{"compound": "TiVGe", "space_group": "I4/mmm, tetragonal", "method": "r²SCAN", "near-Fermi-level density of states (DOS, window half-width ≈ 0.2 eV) [states/eV per atom]": 0.519, "polarization-averaged intraband plasma energy [eV]": 3.828, "in-plane Drude plasma frequency [eV]": 3.990, "c-axis unscreened plasma energy [eV]": 3.479, "direction-averaged ρλ [10⁻¹⁶ Ω m²]": 13.91, "resistivity–mean free path product in the basal plane [10⁻¹⁶ Ω m²]": 13.25}